Simulation summary

With r2SCAN, we obtain for NaHfTaV₂Ge₂O (P4/nmm) a largest atomic moment of 0.90 μB, a magnetisation of 0.00 T, a size of the spin polarisation at Fermi level of 0.00 % and a lead of parallel spins over the best other order of -21 meV per magnetic atom. With r2SCAN+U+rVV10, we obtain for CrOF (Pmmn) a largest atomic moment of 2.45 μB, a magnetisation of 0.00 T and a lead of parallel spins over the best other order of -1 meV per magnetic atom. With r2SCAN+U, we obtain for CaMo₂O₄ (Fd3̄m) a largest atomic moment of 1.77 μB, a magnetisation of 0.00 T and a lead of parallel spins over the best other order of -81 meV per magnetic atom. With r2SCAN, we obtain for Ra2IrO5 (Pnma) a largest atomic moment of 1.01 μB, a magnetisation of 0.00 T and a lead of parallel spins over the best other order of -63 meV per magnetic atom. With r2SCAN+rVV10, we obtain for Ni₄Pd (I4/mmm) a largest atomic moment of 0.83 μB, a magnetisation of 0.67 T, a size of the spin polarisation at Fermi level of 76 % and a lead of parallel spins over the best other order of 13 meV per magnetic atom. Calculations on CrNb₁₂O₁₀ (I4mm) with r2SCAN (remark: the magnetic order is undecided) yield a largest atomic moment of 1.43 μB, a magnetisation of 0.00 T and a size of the spin polarisation at Fermi level of 0.00 %. With r2SCAN+rVV10, we obtain for Na₄NpO₅ (I4/m) a largest atomic moment of 0.98 μB, a magnetisation of 0.00 T and a lead of parallel spins over the best other order of -3 meV per magnetic atom. Calculations on FeAl₂TiN₄ (P3m1) with r2SCAN (remark: the magnetic order is undecided) yield a largest atomic moment of 3.20 μB, a magnetisation of 0.00 T and a size of the spin polarisation at Fermi level of 0.00 %. Calculations on K₄Ti₃Cl₁₀ (P2₁/c) with r2SCAN+U yield a largest atomic moment of 1.52 μB, a magnetisation of 0.00 T and a lead of parallel spins over the best other order of -39 meV per magnetic atom. With HSE06, we obtain for NiCr₃O₆ (R3) a largest atomic moment of 2.42 μB, a magnetisation of 0.00 T and a lead of parallel spins over the best other order of -26 meV per magnetic atom.